CrB-type nickel monoboride / HSEsol / E_form -0.29 eV atom⁻¹ [experiment: formation enthalpy -46.4 kJ/mol (orthorhombic, 298 K)]
Sr₂AgAu₄Ga₃ (P-4m2) / r²SCAN / ε_1 at 633 nm -15 / imaginary dielectric function ε_2(633 nm) 14
Sr7Sc6TiO18 (R-3), (14-50) surface / r²SCAN / surface formation energy 1.27 J/m2
antifluorite K2O (Fm-3m), (211) surface / r²SCAN / surface formation energy 0.41 J/m2
STAS (Sr₃Al₃TaSi₂O₁₄), at a temperature of 300 K / r²SCAN / lattice heat conductivity 2.8 W m⁻¹ K⁻¹ / isotopically pure κ_ph 2.8 W m⁻¹ K⁻¹ / κ_L at 100 nm grain size 2.2 W m⁻¹ K⁻¹ / lattice thermal diffusivity α_L 1.2 mm²/s / constant-volume heat capacity 2.26 MJ/(m³ K) / heat-capacity-weighted anharmonic phonon linewidth as a percentage of frequency 2.1
NaH₂AsO₄·H₂O (P2₁/m) / r²SCAN+rVV10 / in-plane conduction-band effective mass 0.56 m0 / DOS effective mass m_d* of the conduction band 0.55 m0 / effective density of states in the conduction band at 300 K 1e+19 per cm³ / energy difference between the first and second conduction bands 1.79 eV / m_h* 8.2 m0 / m_h* (∥ layers) 9.7 m0
Si₂Ge₃C (Imm2), (001) in-plane biaxial strain of +1% / PBEsol / lowest optical phonon frequency at Γ (imaginary shown as negative) 91.37 1/cm
Cu₂TiAl (P6₃/mmc) / r²SCAN / worst-axis ρ_0λ 21.5 ×10⁻¹⁶ Ω m²
Y₂MgZn₄Al₃ (P-4m2) / r²SCAN / N_4d(E_F) of Y in states/(eV·Y atom) 0.78 / N_3d(E_F) of Zn in states/(eV·Zn atom) 0.010 / N_3p(E_F) of Al in states/(eV·Al atom) 0.28
A15 Mo3Ga (Pm-3n) / OFR2 (remark: doubtful: the k-mesh, or the interpolation on it, may be too coarse) / electronic DOS in a window of about ±0.4 eV centered on the Fermi energy 0.464 states/eV per atom
CaMg₂Ag (Cmcm) / r²SCAN / E_form -0.21 eV atom⁻¹
Mn₂Al₃ (P4₁32) / PBEsol+DMFT at 600 K with a fixed double counting / share of the density of states projected onto magnetic ions at the poorer gap edge in dynamical mean-field theory (0 if there is no gap or a wide band sets it) 0.00 % / site-averaged persistent magnetic moment μ_Mn in DMFT 1.00 μ_B